Computed values

| formula | space group | theory | result |
|---|---|---|---|
| InYSiGeO$_7$ | P1, #1 | SevenNet-0+D3(BJ) (machine-learned potential) | unit cell volume 144.4 Å³; number of formula units Z 1 |
| Mg15OsBr6Cl26 | C2/m | r2SCAN+rVV10 | unit cell volume (96 atoms) 2174 Å³; volume per atom 22.65 Å³ |
| TaAcRa$_2$O$_6$ | C2/m, #12 | r²SCAN | unit cell volume 347.2 Å³; number of atoms in the cell 20; volume per atom 17.36 Å³ |
| Ba3In2O5Cl2 | I4/mmm | r2SCAN+rVV10 | unit cell volume (Z = 2) 447.4 Å³ |
| IrOs$_2$B$_2$ | I4/mmm, #139 | LDA | unit cell volume 108.5 Å³; number of formula units Z 2; volume per atom 10.85 Å³ |
| Ca2Lu3ScO8 | Cm | r²SCAN | unit cell volume (Z = 2) 362.6 Å³ |
| Ti2MoPt | Fm-3m | PET-OMat-S (machine-learned potential) | unit cell volume (16 atoms) 248.7 Å³ |
| Tl$_2$YNaCl$_6$ | R-3, #148 | PBEsol | unit cell volume (hexagonal axes) 865.8 Å³; number of formula units Z 3 |
| In$_3$PAs$_2$ | Pm, #6 | PET-OMat-S (machine-learned potential) | unit cell volume 342.7 Å³; number of formula units Z 2; volume per atom 28.56 Å³ |
| Si$_2$AsPCl$_2$ | Pm, #6 | r2SCAN+D4 | unit cell volume 142.4 Å³; number of atoms in the cell 6; volume per atom 23.73 Å³ |
| AsOF | Cc, #9 | HSE06+D3 | unit cell volume 208.6 Å³; number of formula units Z 4; volume per atom 17.38 Å³ |
| TiCo$_2$NiO$_6$ | R3, #146 | HSE06 | unit cell volume (hexagonal axes, Z = 3) 273.8 Å³ |
| Al$_2$GaP$_3$ | Cm, #8 | PBE | unit cell volume (24 atoms) 500.8 Å³ |
| GeSi$_3$C$_4$ | P6$_3$mc, #186 | r2SCAN+rVV10 | unit cell volume 170.9 Å³; number of formula units Z 2 |
| Al$_3$CuLa$_3$Ge$_2$ | P-62m, #189 | PBEsol | unit cell volume (Z = 1) 196.7 Å³ |
| Ga$_4$IrRa | Pmma, #51 | PBEsol | unit cell volume 257.5 Å³; number of atoms in the cell 12 |
| La2VAlO6 | P4/mmm | PET-OMat-S (machine-learned potential) | unit cell volume (10 atoms) 117.6 Å³ |
| GaHf$_2$Si$_2$ | Immm, #71 | PBEsol | unit cell volume (10 atoms) 164.9 Å³ |
| HfIr2Ga | I4/mmm | PET-OMat-S (machine-learned potential) | unit cell volume (Z = 2) 126.9 Å³ |
| AlGa$_3$Sb$_3$N | Pmm2, #25 | r²SCAN | unit cell volume (Z = 1) 184.2 Å³ |
| AuLi$_2$Si | F-43m, #216 | PBEsol | unit cell volume 217.1 Å³; number of formula units Z 4 |
| Li3Pd | Fm-3m | r²SCAN | unit cell volume 231.5 Å³; number of formula units Z 4 |
| Cs$_3$FrBr$_4$ | Cmmm, #65 | PBEsol+D4+SOC | unit cell volume 734.7 Å³; number of formula units Z 2 |
| In$_2$SbBi | P-4m2, #115 | LDA | unit cell volume 138.7 Å³; number of formula units Z 1; volume per atom 34.68 Å³ |